Calculated properties

With r2SCAN+D3(BJ), we obtain for BiSb<sub>7</sub>S<sub>12</sub> (space group Pm, no. 6) a unit cell volume of 490.4 Å³, a number of formula units Z of 1 and a volume per atom of 24.52 Å³.
With r2SCAN+rVV10, we obtain for Rb<sub>2</sub>BeI<sub>4</sub> (space group P2<sub>1</sub>/m, no. 11) a cell volume V (Z = 2) of 562.5 Å³ and a volume per atom of 40.18 Å³.
With r²SCAN, we obtain for Ca<sub>4</sub>TiN<sub>4</sub> (space group P-1, no. 2) a unit cell volume of 282.1 Å³ and a number of formula units Z of 2.
With LDA, we obtain for alpha-titanium a unit cell volume (2 atoms) of 32.39 Å³.
Calculations on MoCoSi (space group F-43m, no. 216) with MACE-MPA-0 (machine-learned potential) yield a conventional cell volume of 171.9 Å³ and a number of formula units Z of 4.
Calculations on CaLuO(BO3) (space group Pnma) with r²SCAN yield a conventional cell volume (Z = 4) of 345.5 Å³.
With PET-OMat-S (machine-learned potential), we obtain for Ca<sub>2</sub>RuBiO<sub>6</sub> (space group C2/m, no. 12) a conventional cell volume of 276.0 Å³ and a number of atoms in the cell of 20.
With SevenNet-0 (machine-learned potential), we obtain for V<sub>10</sub>FeCo (space group I4/mmm, no. 139) a conventional cell volume of 310.6 Å³ and a number of formula units Z of 2.
Calculations on MnGeF<sub>6</sub> (space group R-3, no. 148) with r2SCAN+U yield a volume of the unit cell (hexagonal axes, 24 atoms) of 305.5 Å³.
Calculations on C1 Mo1 N2 Ti2 (space group P3m1, #156) with GGA-PBEsol yield a unit-cell volume (Z = 1) of 57.88 Å³.
With GGA-PBE, we obtain for TiNiGa (space group P6<sub>3</sub>/mmc, no. 194) a cell volume (Z = 4) of 167.4 Å³.
With GGA-PBE, we obtain for LiAgV<sub>2</sub>O<sub>4</sub> (space group P2/m, no. 10) a cell volume V (8 atoms) of 95.16 Å³.